{"compound": "CrB", "space_group": "Cmcm", "method": "rVV10", "total spin moment per formula unit [μB]": 0.00}
{"compound": "CoC4N2H4F2", "space_group": "Cmmm", "method": "rVV10", "remark": "not the ground state", "total spin moment per formula unit [μB]": 2.99}
{"compound": "Sc3Ru2Ag3Zn4", "space_group": "P4/mmm", "method": "DFT (r2SCAN)", "total spin moment per formula unit [μB]": 0.00}
{"compound": "SrCa(O2)2", "space_group": "C2", "method": "r2SCAN+rVV10", "total spin moment per formula unit [μB]": 0.00}
{"compound": "Ag2FeNpO6", "space_group": "C2/m", "method": "r2SCAN+U", "total spin moment per formula unit [μB]": 0.00}
{"compound": "Y3InP", "space_group": "Pnma", "method": "r2SCAN+rVV10", "total spin moment per formula unit [μB]": 0.85}
{"compound": "Mo3IrZn", "space_group": "Cmmm", "method": "DFT (r2SCAN)", "total spin moment per formula unit [μB]": 0.00}
{"compound": "CrTiF5", "space_group": "Immm", "method": "TM", "remark": "doubtful: the run may have ended in a false, metastable or unconverged electronic or spin state; another spin order may be lower", "total spin moment per formula unit [μB]": 4.16}
{"compound": "La3Re3O11", "space_group": "Pn-3", "method": "DFT (r2SCAN)", "total spin moment per formula unit [μB]": 0.00}
{"compound": "Y5TaN6", "space_group": "C2/m", "method": "DFT (r2SCAN)", "total spin moment per formula unit [μB]": 0.00}
{"compound": "TiMnPd6", "space_group": "P4/mmm", "method": "DFT (PBEsol)", "remark": "other calculations of this phase find no net moment", "total spin moment per formula unit [μB]": 4.16}
{"compound": "monoclinic SrAl2O4", "method": "PBE0", "total spin moment per formula unit [μB]": 0.00}
{"compound": "Ni6SbTe2", "space_group": "I4mm", "method": "DFT (PBEsol)", "total spin moment per formula unit [μB]": 0.00}
{"compound": "Sr2VTaO6", "space_group": "I4/m", "method": "PBE+U", "total spin moment per formula unit [μB]": 0.00}
{"compound": "Ra2CeOsO6", "space_group": "Fm-3m", "method": "r2SCAN+U", "total spin moment per formula unit [μB]": 0.00}
{"compound": "VInAsF6", "space_group": "P3", "method": "DFT (r2SCAN)", "remark": "another spin order may be lower", "total spin moment per formula unit [μB]": 3.00}
{"compound": "PaSbO5", "space_group": "Cmce", "method": "DFT (r2SCAN)", "total spin moment per formula unit [μB]": 0.00}
{"compound": "Y4Pd", "space_group": "I-42d", "method": "DFT (r2SCAN)", "total spin moment per formula unit [μB]": 1.96}
{"compound": "ScMnPt2", "space_group": "I4/mmm", "method": "DFT (r2SCAN)", "total spin moment per formula unit [μB]": 4.48}
{"compound": "LaLu15Zr16O56", "space_group": "C2", "method": "DFT (r2SCAN)", "total spin moment per formula unit [μB]": 0.00}
{"compound": "NpPt2Ge2", "space_group": "I4/mmm", "method": "DFT-LDA", "remark": "not the ground state", "total spin moment per formula unit [μB]": 3.93}
{"compound": "SbTeCl", "space_group": "P63mc", "method": "r2SCAN+rVV10", "total spin moment per formula unit [μB]": 0.00}
{"compound": "SrP2V2O8", "space_group": "R-3", "method": "DFT (r2SCAN)", "total spin moment per formula unit [μB]": 0.00}
{"compound": "Tl4PbBi3", "space_group": "Im-3m", "method": "DFT (r2SCAN)", "total spin moment per formula unit [μB]": 0.00}
{"compound": "NaFe4As12", "space_group": "Im-3", "method": "DFT (r2SCAN)", "total spin moment per formula unit [μB]": 0.00}
{"compound": "Ac4NiMn3O12", "space_group": "R-3", "method": "r2SCAN+U", "total spin moment per formula unit [μB]": 13.0}
{"compound": "AlNb3O9", "space_group": "P-6c2", "method": "DFT (r2SCAN)", "total spin moment per formula unit [μB]": 0.00}
{"compound": "CeVO4", "space_group": "I41/amd", "method": "r2SCAN+U", "remark": "the magnetic order is undecided", "total spin moment per formula unit [μB]": 1.00}
{"compound": "YNiAl4", "space_group": "Cmcm", "method": "DFT (r2SCAN)", "total spin moment per formula unit [μB]": 0.00}
{"compound": "KZnCrF6", "space_group": "Imma", "method": "DFT (r2SCAN)", "remark": "another spin order may be lower", "total spin moment per formula unit [μB]": 3.00}
{"compound": "TiReS3Se", "space_group": "P3m1", "method": "r2SCAN+D3(BJ)", "remark": "another spin order may be lower", "total spin moment per formula unit [μB]": 0.76}
{"compound": "Mn4Co2PdNi", "space_group": "Amm2", "method": "DFT (r2SCAN)", "remark": "another spin order may be lower", "total spin moment per formula unit [μB]": 18.28}